First-principles data

When YV$_5$Co$_3$ (Pmmm, orthorhombic) is calculated with r2SCAN, the mean atomic volume is 14.2 Å^3/atom. We ran r2SCAN on Mg$_{14}$SnBi (Amm2, orthorhombic) and found that its mean Bader charge on magnesium atoms is 0.29 e, its mean Bader charge on tin atoms is -2.11 e and its mean Bader charge on bismuth atoms is -1.99 e. We ran r2SCAN on LaMnSbO (P4/nmm, tetragonal) and found that its La c-axis RMS displacement at 298 K is 0.094 Å, its root-mean-square displacement of lanthanum perpendicular to the c axis at 298 K is 0.078 Å, its Mn c-axis RMS displacement at 298 K is 0.106 Å, its root-mean-square displacement of manganese perpendicular to the c axis at 298 K is 0.097 Å, its Sb c-axis RMS displacement at 298 K is 0.090 Å and its root-mean-square displacement of antimony perpendicular to the c axis at 298 K is 0.096 Å. We ran r²SCAN+rVV10 on a randomly mixed alloy of Pb$_{0.371}$Ge$_{0.629}$Te (R3m, rhombohedral) and found that its mean atomic volume is 30.3 Å^3/atom. When Cs$_2$KVF$_6$ (11-20) (R-3m, rhombohedral) (2 F termination above Cs$_2$KVF$_2$) is calculated with r²SCAN+U, the vertical relaxation of surface fluorine (negative towards the centre of the slab) is -0.22 Å. When Cs$_2$MoBr$_5$I (I4mm, tetragonal) is calculated with SevenNet-l3i5 (machine-learned potential), the C44 is 4.21 GPa, the Poisson's ratio (Hill) is 0.300, the v$_L$ (polycrystal) is 1.712 km/s, the polycrystalline transverse sound velocity is 0.916 km/s and the Debye temperature from elastic constants is 89.58 K. When Ba$_2$NiPt$_6$Si (R-3m, rhombohedral) is calculated with r2SCAN, the Ba 5p electron count per atom (filled states) is 6.0, the centroid of the occupied Ba 5p PDOS (E$_F$ = 0) is -13.14 eV, the Ni 3d electron count per atom (filled states) is 8.9, the centroid of the occupied Ni 3d PDOS (E$_F$ = 0) is -1.60 eV, the Pt 5d electron count per atom (filled states) is 9.1 and the centroid of the occupied Pt 5d PDOS (E$_F$ = 0) is -2.99 eV. We ran PBEsol on Cd4Co (I4/m) (+2.25% biaxial strain in the (001) plane) and found that its lowest zone-center optical phonon frequency (negative if imaginary) is 38.21 cm-1. When a Mg-on-Ga antisite (MgGa) in CuMg$_2$GaS$_4$ (I-42m, tetragonal) is calculated with r²SCAN with HSE06 band edges (remark: further charges may be stable), the (0/-) defect level above the top of the valence band is 0.68 eV and the (0/-) defect level below the bottom of the conduction band is 2.27 eV. When La$_2$Pt$_4$AgSi$_3$ (P-4m2, tetragonal) is calculated with r2SCAN, the DOS at E$_F$ is 0.39 per eV per atom. We ran r²SCAN+U+rVV10 on Ca$_2$MnSnCl$_8$ (P2/m, monoclinic) and found that its Mn-site μ$_{spin}$ magnitude (incl. SOC) is 4.51 μ_B. We ran r²SCAN+rVV10 on Pb4GeTe5 (I4) and found that its calculated bandgap energy is 1.05 eV. We ran r2SCAN on CoTi$_2$WN$_5$ (Cmc2$_1$, orthorhombic) and found that its crystallographic density D$_x$ is 6.73 g/cm^3, its cohesion energy is 5.90 eV/atom and its density of states at the Fermi level is 0.26 per eV per atom. We ran r2SCAN on Sr9Cu2Zn4O14 (C2/m) and found that its linear pressure coefficient of E$_g$ is 41.7 meV/GPa, its calculated bandgap volume deformation potential α$_V$ is -3.85 eV, its calculated dE_g^dir/d ln V is -3.85 eV and its bulk modulus (K) is 92.4 GPa. We ran PBE0 on a complex of Nb replacing Zr and Ca replacing Zr (NbZr–CaZr) in monoclinic ZrO$_2$ (remark: the host may rearrange around Ca_Zr–Nb_Zr(+1)) and found that its (+/-) defect level above the top of the valence band is 1.46 eV. When TiRh2Sn (I4/mmm) is calculated with r2SCAN, the Debye temperature from elastic constants is 377.1 K. We ran r2SCAN on Ag3Sn2Si3P6 (I-43m) and found that its α$_e$ is 0.098, its polaron binding energy for electrons is 2.0 meV, its polaron mass for electrons is 0.27 m0, its Fröhlich coupling constant α for holes is 0.178, its binding energy of the hole polaron is 3.6 meV and its polaronic hole mass is 0.69 m0. We ran r²SCAN+U on Li2NiSnO4 (I-4m2) and found that its Ni-site μ$_{spin}$ magnitude (incl. SOC) is 1.67 μ_B. When SrSiP$_2$ (I-42d, tetragonal) is calculated with r²SCAN + SOC, the undoped Seebeck coefficient α at 900 K (scattering rate ∝ DOS) is 687 uV/K. We ran r²SCAN+rVV10 shifted to the HSE06 gap on Y3GaTe6 (Cmc21) and found that its calculated absorption edge offset above E$_g$ is 0.29 eV, its direct absorption edge (α = 10 μm⁻¹) is 2.48 eV, its optical absorption coefficient for vertical transitions at a wavelength of 589 nm is 7.1 per μm and its ideal solar cell efficiency for a 0.5 μm thick absorber with direct absorption only is 22.5 %. We ran r²SCAN+rVV10 with HSE06 band edges on Te vacancy in Ag2InAlTe4 (I-4) (in the growth that favours it most) and found that its ΔE$_f$(q = +2) with the Fermi energy at the VBM is 1.59 eV, its ΔE$_f$(q = 0) with the Fermi energy at the VBM is 2.09 eV, its ΔE$_f$(q = -1) with the Fermi energy at the VBM is 2.93 eV, its ΔE$_f$(q = -2) with the Fermi energy at the VBM is 4.15 eV, its ΔE$_f$(q = -3) with the Fermi energy at the VBM is 6.14 eV and its ΔE$_f$(q = -4) with the Fermi energy at the VBM is 7.89 eV. When Ti$_6$IrZn (Pm-3, cubic) is calculated with r2SCAN, the mean Bader charge on titanium atoms is 0.78 e, the mean Bader charge on iridium atoms is -2.97 e and the mean Bader charge on zinc atoms is -1.68 e. When scheelite LaNbO$_4$ is calculated with r2SCAN, the E above hull is 0.0 meV per atom, the cohesion energy is 7.05 eV/atom and the crystallographic density D$_x$ is 5.78 g/cm^3. In the lab, LaNbO4 (monoclinic, C2/c) shows a density of 5.906 g/cm³ (powder, X-ray density, XRD unit cell). When La$_6$Rh$_3$Cu (P2$_1$/m, monoclinic) is calculated with r2SCAN, the electric field gradient V$_{zz}$ at Cu is -1.98 ×10²¹ V/m², the EFG asymmetry parameter η at the Cu site is 0.50, the Cu quadrupolar coupling constant C$_Q$ (absolute value) is 10.5 MHz and the max. NQR freq. (Cu) is 5.47 MHz.